{"compound": "Sr6TeSe3S2", "space_group": "C2/m", "method": "r²SCAN+rVV10", "ΔE_f [eV per atom]": -2.33}
{"compound": "La6TcBr10", "space_group": "P-1, #2", "method": "r²SCAN+rVV10", "EFG V_zz (Tc) [×10²¹ V/m²]": 2.21, "η of the EFG at Tc": 0.55, "magnitude of the Tc quadrupole coupling constant [MHz]": 6.89, "highest Tc NQR frequency [MHz]": 1.12}
{"compound": "V4S5Te3", "space_group": "P3m1, #156", "method": "PET-OMat-S (machine-learned potential)", "remark": "doubtful: it includes the strain energy of another functional's geometry", "ΔE_f [eV per atom]": -0.61}
{"compound": "Bi2(SO4)(TeO3)2", "space_group": "C2/c, #15", "method": "DFT-r2SCAN", "electron effective mass [m_e]": 2.00}
{"compound": "Ca4In3Ge4", "space_group": "C2/m", "method": "DFT-r2SCAN", "elastic constant C46 [GPa]": 3.4}
{"compound": "CsNaMg2As2", "space_group": "P4mm", "method": "PET-OMat-S (machine-learned potential)", "lowest zone-center optical phonon frequency (negative if imaginary) [1/cm]": 53.15, "lattice thermal conductivity at 300 K, averaged over x, y and z [W/m-K]": 1.210, "κ_L (⊥ c, 300 K) [W/m-K]": 1.591, "lattice thermal conductivity parallel to c (300 K) [W/m-K]": 0.447, "Tr(κ_L)/3 at 300 K with zero isotopic mass variance [W/m-K]": 1.222}
{"compound": "CaBiSbO6", "space_group": "P-31c, #163", "method": "DFT-r2SCAN", "electron effective mass for density of states calculations [m_e]": 0.48, "conduction-band effective DOS at 300 K [cm^-3]": 8.2e+18, "energy separation between the two lowest conduction bands [eV]": 0.58, "effective hole mass [m_e]": 5.0, "valence-band density-of-states effective mass [m_e]": 8.1, "valence band effective density of states N_v at 300 K [cm^-3]": 5.7e+20}
{"compound": "Ca2MgAu2Ga3", "space_group": "Cm, #8", "method": "DFT-r2SCAN", "ΔE_f [eV per atom]": -0.61}